Computed values

## trigonal Ge$_{7}$C (P3m1)
PBEsol results
conventional cell volume (Z = 1): 160.9 Å³
volume per atom: 20.11 Å³

## V2Mo2O11 (C2/m)
r2SCAN+U results
cell volume: 405.0 Å³
number of formula units Z: 2

## MgZnSe2 (Cmmm)
PBEsol results
volume of the unit cell (16 atoms): 407.8 Å³

## trigonal NaMnIO$_{6}$ (P312)
r2SCAN results
conventional cell volume (9 atoms): 111.7 Å³

## half-Heusler TiNiPb
PBEsol results
unit-cell volume: 212.3 Å³
number of atoms in the cell: 12

## rhombohedral Rb$_{4}$Y$_{3}$SbS$_{8}$ (R$\bar{3}$m)
r2SCAN+rVV10 results
cell volume (hexagonal axes): 1297 Å³
number of atoms in the cell: 48

## orthorhombic MgZnHg$_{2}$STe$_{3}$ (Amm2)
HSE06 results
unit cell volume: 491.3 Å³
number of formula units Z: 2

## B2 ScAu
AM05 results
unit-cell volume (2 atoms): 37.36 Å³
volume per atom: 18.68 Å³

## beta-Ge$_{3}$N$_{4}$
HSE06 results
unit cell volume (Z = 2): 172.1 Å³
volume per atom: 12.29 Å³

## tetragonal hafnium tantalum cobalt silicide (HfTaCoSi$_{2}$) (I$\bar{4}$m2)
PBEsol results
unit-cell volume: 152.6 Å³
number of formula units Z: 2

## cubic Cs$_{2}$NiGeBr$_{6}$ (Fm$\bar{3}$m)
r2SCAN+U+rVV10 results
unit-cell volume (40 atoms): 1220 Å³
volume per atom: 30.49 Å³

## trigonal manganese iron sulfide (Mn$_{3}$FeS$_{4}$) (P$\bar{3}$m1)
r2SCAN results
unit cell volume (Z = 1): 131.9 Å³

## rhombohedral Si$_{9}$C (R3m)
Tersoff (force field) results
volume of the unit cell (hexagonal axes): 540.3 Å³
number of atoms in the cell: 30
volume per atom: 18.01 Å³

## Ta2V3CN4 (P3m1)
MACE-MPA-0 (machine-learned potential) results
cell volume: 98.32 Å³
number of atoms in the cell: 10

## rhombohedral Li$_{2}$GeTeO$_{6}$ (R3)
PBEsol results
unit-cell volume (hexagonal axes, Z = 3): 314.1 Å³

## MoRu (P-6m2)
r2SCAN results
cell volume V: 29.05 Å³
number of atoms in the cell: 2
volume per atom: 14.52 Å³

## orthorhombic Pb$_{3}$ZrTiRuO$_{9}$ (Amm2)
MACE-MPA-0 (machine-learned potential) results
volume of the conventional unit cell: 410.3 Å³
number of atoms in the cell: 30

## tetragonal Zn$_{2}$GeSiAs$_{4}$ (I$\bar{4}$2m)
LDA results
unit cell volume: 341.5 Å³
number of atoms in the cell: 16

## Nd2Zn2SbAsO2 (P2/m)
HSE06 results
unit cell volume (16 atoms): 321.0 Å³

## ScPb2AsO6 (Fm-3m)
PBE results
cell volume V (Z = 4): 506.1 Å³
volume per atom: 12.65 Å³

## beta-ZnC$_{2}$O$_{4}$
r2SCAN+rVV10 results
unit-cell volume: 140.6 Å³
number of formula units Z: 2

## orthorhombic Mn$_{3}$GeO$_{5}$ (C222)
r2SCAN+U results
volume of the conventional unit cell: 500.0 Å³
number of atoms in the cell: 36

## trigonal cesium platinum fluoride (Cs$_{2}$PtF$_{6}$) (P$\bar{3}$m1)
r2SCAN results
conventional cell volume (Z = 1): 168.4 Å³

## orthorhombic CsBr$_{2}$F (Cmcm)
r2SCAN+rVV10 results
cell volume V (16 atoms): 552.5 Å³